DFT results

formula	symmetry	case	theory	remark	result	experimental value
monoclinic hafnium titanium oxide (HfTiO<sub>4</sub>)	P2/c, #13	-	GW (G0W0@r2SCAN)	-	calculated E<sub>g</sub> (direct) 5.37 eV; quasi-particle pole strength at the valence band top 0.76; spectral weight of the quasiparticle peak at the CBM 0.75; calculated electronic band gap E<sub>g</sub> with SOC included 5.10 eV; calculated minimum direct band gap with spin-orbit coupling 5.36 eV	HfTiO4 (orthorhombic, Pbcn): optical gap = 3.42 eV (nanostructure, nanocrystalline sputtered film, allowed indirect transition, optical transmission)
trigonal indium manganese vanadium hydride (InMnVH<sub>6</sub>)	P312, #149	-	DFT-r2SCAN	doubtful: the cell isn't fully relaxed	total magnetic moment per atom 0.1 μ_B/atom	-
BaIr2GaAs	I4mm	-	DFT-r2SCAN	-	a-axis resistivity at room temperature 36 micro-ohm cm; resistivity ρ<sub>c</sub> at room temperature 16 micro-ohm cm	-
hexagonal YCu<sub>5</sub>(11-21)/olivine-type BeAl<sub>2</sub>O<sub>4</sub>(010)	-	-	r2SCAN+rVV10	this method failed a lab check: work of separation	ideal work of separation 1.44 J/m^2	-
tetragonal intermetallic Cr<sub>2</sub>MnFeAl<sub>2</sub>	P4mm, #99	(103)-oriented surface	DFT-r2SCAN	-	specific surface energy 1.7 J/m^2	-
orthorhombic lithium copper tantalum sulfide (Li<sub>2</sub>CuTaS<sub>4</sub>)	Pmn2<sub>1</sub>, #31	-	r2SCAN shifted to the HSE06 gap	-	direct absorption edge (α = 1 μm⁻¹) 2.85 eV; calculated absorption onset relative to the band gap 0.09 eV; direct absorption edge (α = 10 μm⁻¹) 2.92 eV; direct optical absorption coefficient α at λ = 589 nm 0.00 per μm; ideal solar conversion efficiency of a 0.5 micron thick PV cell without phonon-assisted absorption 6.3 %	-
Cs2SnCl5I	I4mm	on the lattice of Cs2GeCl5I	DFT-PBEsol	-	lowest zone-center optical phonon frequency (negative if imaginary) 32.36 cm^-1; direction-averaged optical dielectric constant 3.464; long-wavelength index of refraction (isotropic average) 1.861	-
monoclinic magnesium cadmium selenide (MgCdSe<sub>2</sub>)	Pc, #7	-	DFT-PBEsol	-	E<sub>form</sub> -0.8 eV/atom	-
tetragonal intermetallic Ta<sub>2</sub>Nb<sub>2</sub>Pd	I4/mmm, #139	-	DFT-r2SCAN	-	real part of the dielectric function at 633 nm -8.4; absorptive part ε<sub>2</sub> of the complex permittivity for 633 nm light 29	-
Ba3Te2Se	P-3m1	-	r2SCAN+rVV10	without LO-TO splitting	maximum zone-center phonon frequency (no LO-TO splitting) 141 cm^-1	-
Ta3NbW2C3	P3m1	-	DFT-r2SCAN	-	E<sub>form</sub> -0.5 eV/atom	-
cubic rubidium zinc tin fluoride (Rb<sub>2</sub>ZnSnF<sub>6</sub>)	Fm-3m, #225	-	r2SCAN shifted to the HSE06 gap	-	direct absorption edge (α = 10 μm⁻¹) 5.11 eV; direct optical absorption coefficient α at λ = 589 nm 0.00 per μm; ideal solar conversion efficiency of a 0.5 micron thick PV cell without phonon-assisted absorption 0.0 %	-